First-principles data

HSE06 with spin–orbit coupling predicts that the Ge/ZnSe heterojunction, strained to GaAs (110) has a hole barrier from the first layer into the second of 1.55 eV, a computed first layer's gap of 0.711 eV and a computed second layer's gap of 2.32 eV. When the interface of Ge with ZnSe is measured, the valence band offset is 1.4 eV (in size, average value, amorphous and crystalline Ge, photoemission).

r2SCAN shifted to the HSE06 gap predicts that MgTe6O13 (R-3, no. 148) has an onset of direct absorption at 1 per μm of 4.36 eV, a computed onset above band gap of 0.11 eV, an onset of direct absorption at 10 per μm of 4.39 eV, a direct absorption at 589 nm of 0.00 per μm and an efficiency of an ideal solar cell 0.5 μm thick by direct absorption of 0.0 %.

DFT (PBEsol) predicts that GaInAsSb (P4mm, no. 99) (under biaxial strain of -0.75% in the (001) plane) has a resistivity times mean free path, ρλ (in the basal plane) of 10.46 10⁻¹⁶ Ω m², a resistivity times mean free path, ρλ (along c) of 44.28 10⁻¹⁶ Ω m², an energy relative to the unstrained cell of 0.824 meV/atom and a mean in-plane stress, positive in tension of -0.714 GPa.

r2SCAN+rVV10 gives Tl2SiSeS2 (P-1) a mean electron effective mass of 0.47 m_e.

r2SCAN+rVV10 shifted to the HSE06 gap gives TlGeON (Pca2_1, no. 29) an onset of direct absorption at 1 per μm of 3.60 eV, a computed onset above band gap of 0.13 eV, an onset of direct absorption at 10 per μm of 3.71 eV, a direct absorption at 589 nm of 0.00 per μm and an efficiency of an ideal solar cell 0.5 μm thick by direct absorption of 0.8 %.

r2SCAN+rVV10 with HSE06 band edges predicts that a F-43m AlP(100)/Aem2 Bi2TeO5(100) stack has a valence offset (film less substrate) of 1.91 eV and a conduction offset (film less substrate) of 1.09 eV.

hybrid DFT (HSE06) predicts that MnGa2O4 (Fd-3m) has an electronic permittivity of 3.71, a refractive index of 1.93, a birefringence of 0.000, a reflectance below the gap of 0.100 and an electronic polarisability of 8.55 Å³ per formula unit.

r2SCAN+rVV10 gives an I4_1/amd Mo2N(001)/I4/mmm Ba2HfS4(001) stack a shortest distance across of 2.57 Å and an interface dipole of 1.03 eV.

HSE06 with spin–orbit coupling predicts that electrons in Tl3BiCl6 (P42/m) has a Seebeck coefficient at 900 K (doping 1e+18 per cm³) of -622 μV/K, a Seebeck coefficient at 900 K (doping 1e+19 per cm³) of -424 μV/K, a Seebeck coefficient at 900 K (doping 1e+20 per cm³) of -232 μV/K and a Seebeck coefficient at 900 K (doping 1e+21 per cm³) of -65 μV/K.

r2SCAN+U predicts that the barium promethium molybdenum oxide Ba2PmMoO6 (C2/m, no. 12) has a nearest neighbours (Mo–O) of 1.91 Å, a nearest neighbours (Pm–O) of 2.31 Å and a nearest neighbours (Ba–O) of 2.77 Å.

rVV10 gives C4H12Al2B12Cl12 (P21/c) (at 1 GPa) a computed smallest direct gap of 3.094 eV.

DFT (r2SCAN) gives intermetallic Sr2Mg6In3 (P-62m, no. 189) a reflectance (450 nm) of 61 %, a reflectance (550 nm) of 55 %, a reflectance (633 nm) of 61 % and a reflectance (650 nm) of 61 %.

r2SCAN+U gives MgFeTeO6 (P312) a highest phonon frequency of 748 cm-1, a highest longitudinal phonon frequency at gamma of 746 cm-1, a mean phonon frequency of 398 cm-1, a Debye temperature of the mean phonon frequency of 763 K, a widest phonon gap of 22 cm-1 and a zero point energy of 74.0 meV/atom.

r2SCAN+U predicts that the chromium vanadium molybdenum oxide CrVMo2O6 (R3, no. 146) (remark: without LO-TO splitting) has a highest zone-center phonon frequency of 645 cm-1.

r2SCAN+rVV10 predicts that 72.6SnO2·11.7In2O3·15.6ZnO glass (remark: a learned potential made the glass) has a mean Born charge (In) of 3.34 e, a mean Born charge (O) of -2.09 e, a mean Born charge (Sn) of 4.08 e and a mean Born charge (Zn) of 2.19 e.

DFT (r2SCAN) predicts that tetragonal BaO2 (I4/mmm) has a band edge's slope at 300 K (conduction edge at a fixed lattice) of 0.32 meV/K, a band edge's zero point shift (conduction edge at a fixed lattice) of -52 meV and a band edge's shift at 300 K (conduction edge at a fixed lattice) of 26 meV.

r2SCAN+rVV10 predicts that the cesium yttrium plutonium telluride Cs3Y2PuTe6 (C2/m, no. 12) has a net magnetic moment of 0.42 μB/atom.

r2SCAN+U gives CaCr3(BO3)4 (R32) a bulk modulus of 182 GPa.

DFT (r2SCAN) gives intermetallic Ta6W5Cr (Immm, no. 71) a states at Fermi level with spin-orbit coupling of 0.59 per eV per atom and a cohesive energy with spin-orbit coupling of 7.27 eV/atom.

DFT (r2SCAN) predicts that Ce2LiHO3 (Immm, no. 71) has a site moments (Ce) of 0.91 μB.

HSE12s predicts that the indium sulfide In2S (Cmcm, no. 63) has a lowest optical phonon at the zone centre (negative if imaginary) of -43.14 cm⁻¹.

r2SCAN+rVV10 with HSE06 band edges predicts that an I-42d CuGaSe2(110)/R-3m Ba3V2O8(01-12) stack has a valence offset (film less substrate) of 3.33 eV and a conduction offset (film less substrate) of -0.65 eV.

r2SCAN+rVV10 predicts that Ba2GeTe2Se2 (P21/m) has a nearest neighbours (Ge–Se) of 2.36 Å, a nearest neighbours (Ge–Te) of 2.57 Å and a nearest neighbours (Ba–Se) of 3.30 Å.

DFT (r2SCAN) predicts that the hafnium vanadium indium carbide HfVInC (P-6m2, no. 187) has a states at the Fermi level of 0.33 per eV per atom.

r2SCAN+rVV10 gives AsOBr (C2, no. 5) an energy above hull of 1 meV/atom, a cohesive energy of 3.40 eV/atom and a density of 4.02 g/cm³.

DFT (r2SCAN) gives LiCaGe (Pnma) a resistivity times mean free path along worst axis of 37.1 ×10⁻¹⁶ Ω m².

r2SCAN+U predicts that the calcium manganese vanadium oxide Ca2MnVO6 (P2_1/m, no. 11) (remark: Some of its fitted couplings may be false, so none of these values can be relied on) has a mean spins with what they induce (Mn) of 4 μB.

DFT (r2SCAN) predicts that OsBa2HO6 (Cm, no. 8) (remark: not the ground state) has a largest spin moment on one atom of 0.435 μB.

hybrid DFT (HSE06) predicts that the B 1s core level of zinc-blende BP (F-43m, no. 216) has a binding energy from the valence band top of 187.48 eV.

r2SCAN+rVV10 predicts that Y2OBr2 (P-3m1) has a barrier to sliding of 0.98 meV/Å² and a barrier to sliding, at the harder gap if there are two of 0.98 meV/Å².

r2SCAN+U predicts that SnCrLaSrO6 (Pc, no. 7) has an elastic constant (C44) of 94.8 GPa, an elastic constant (C55) of 90.0 GPa, an elastic constant (C66) of 87.2 GPa, an elastic constant (C15) of -2.1 GPa, an elastic constant (C25) of 0.6 GPa and an elastic constant (C35) of 0.9 GPa.

PBEsol+DMFT predicts that intermetallic WCoIr (Imm2, no. 44) has a largest lasting moment of a d shell in the paramagnet of 0.473 μB, a largest instantaneous moment of a d shell of 1.531 μB and a mass enhancement of the quasiparticles of 1.496.